Simulation summary

Ge₂CSi₇ [P1] by MACE-MPA-0 (machine-learned potential) => cell volume V (10 atoms) 186.6 Å³
CrTiN₂ [P4/mmm] by PET-OMat-S (machine-learned potential) => volume of the conventional unit cell 36.96 Å³, number of formula units Z 1